| Formula | Space group | Theory | Remark | Result |
|---|---|---|---|---|
| Rb2CeU3O12 | R-3m | DFT (r2SCAN) | - | volume of the unit cell (hexagonal axes, 54 atoms) 1065 Å³ |
| Ta3Al | Cmcm | EAM (force field) | doubtful: it relaxed to a cell whose proportions differ from the given one's by over 8% | volume of the unit cell 292.3 Å³; number of formula units Z 4; volume per atom 18.27 Å³ |
| layered antiperovskite Li7O2Br3 | I4/mmm | DFT (r2SCAN) | - | volume of the unit cell (Z = 2) 334.1 Å³ |
| In3GaP4 | I-42m | DFT (r2SCAN) | - | volume of the unit cell 320.7 Å³; number of formula units Z 2 |
| Cu9Ta16O48 | Fmmm | DFT (r2SCAN) | - | volume of the unit cell (Z = 4) 3413 Å³ |
| Rb2NaCrF6 | Fm-3m | DFT (PBE) | - | volume of the unit cell (40 atoms) 629.2 Å³ |
| W2Ta2Si3Ge | Pmm2 | DFT (PBEsol) | - | volume of the unit cell (8 atoms) 122.3 Å³ |
| C10H3Cl6NO | P2_1 | r2SCAN+rVV10 | - | volume of the unit cell (42 atoms) 647.6 Å³ |
| IrGe4 | P3121 | DFT (PBEsol) | - | volume of the unit cell 259.4 Å³; number of atoms in the cell 15; volume per atom 17.29 Å³ |
| AlCdInO4 | R3m | DFT (r2SCAN) | - | volume of the unit cell (hexagonal axes) 258.1 Å³; number of formula units Z 3 |
| PdAs2O6 | P-31m | DFT (PBE) | - | volume of the unit cell (9 atoms) 98.84 Å³ |
| LiLuIn | P-62m | DFT (r2SCAN) | - | volume of the unit cell (9 atoms) 202.9 Å³ |